First-principles data

[r2SCAN] Rb6Si10O23 [Amm2]: Kurtz–Perry effective second-harmonic generation coefficient d_KP = 0.43 pm/V, maximum second-order NLO coefficient d for co-polarized fundamental and SH waves = 0.64 pm/V, Miller's delta = 0.167 pm/V
[r2SCAN] strontium zinc phosphide (SrZn2P2) [P-3m1, #164]: averaged LO-phonon energy E_LO = 37 meV
[r2SCAN] Sc-Co-Cu compound Sc8CoCu2 [C2/m, #12], (010) surface, Sc8CoCu2 termination above Sc8CoCu2: local magnetic moment of the topmost Co atoms = 0.05 μ_B
[PBEsol] Pd-Pt-Al compound Pd3Pt9Al4 [Amm2, #38]: optical reflectivity at a wavelength of 589 nm = 60.35 %, RI at 589 nm = 3.786, extinction coefficient k at 589 nm = 3.910, RI at 193 nm = 1.841, extinction coefficient k at 193 nm = 1.714
[r2SCAN with HSE06 band edges] PbB4O7 [Pmn2_1, #31], B self-interstitial (B_i) (remark: further charges may be stable): PL band width W(300 K) for hole capture by the +2 state = 0.87 eV
[r2SCAN] Ba-Cu-Au compound Ba3CuAu3 [Imm2, #44]: closest Cu–Au contact distance = 2.58 Å, Au–Au nearest-neighbor distance = 2.98 Å, closest Ba–Cu contact distance = 3.25 Å, closest Ba–Au contact distance = 3.31 Å
[r2SCAN] NiAs-type AlP [P63/mmc], (11-20) surface, ending in AlP over AlP: isotropic surface stress f (tensile positive) = -0.3 N/m
[r2SCAN] Hf6FeSn2 [P-62m] (remark: metallic, and in good metals electrons carry most of the heat): K/μ = 2.01, longitudinal wave velocity = 4.11 km/s, speed of sound (transverse waves) = 2.25 km/s, average acoustic velocity = 2.50 km/s, θ_D = 272 K, minimal lattice thermal conductivity (k_min) = 0.64 W/mK
[r2SCAN] samarium vanadium oxide (SmVO4) [I4_1/amd, #141]: high-frequency dielectric constant ε_∞ = 3.95, lattice contribution to the permittivity ε_latt = 6.74, optical index n = 1.99, optical birefringence = 0.199, below-bandgap Fresnel reflectance = 0.109, α_el = 9.96 Å³ per formula unit
[PET-OMAD-S (machine-learned potential)] scandium indium aluminum nitride (Sc2InAlN4) [Pm, #6]: frequency of the lowest Γ-point optical mode (negative values denote imaginary frequencies) = 111.7 cm⁻¹
[r2SCAN] magnesium titanium oxide (MgTi2O5) [Cmc2_1, #36]: ΔE_hull = 23 meV atom⁻¹, energy of cohesion = 6.41 eV atom⁻¹, calculated density = 3.66 g cm⁻³; vs measured: MgTi2O5 (Cmcm): density = 3.58 g/cm³
[r2SCAN] yttrium tantalum ruthenium boride (Y2TaRu5B2) [P4/mbm, #127]: principal EFG component V_zz at the B site = 0.09 ×10²¹ V/m², quadrupole asymmetry parameter for boron = 0.56, magnitude of the B quadrupole coupling constant = 0.089 MHz, maximum boron nuclear quadrupole resonance (NQR) frequency = 0.047 MHz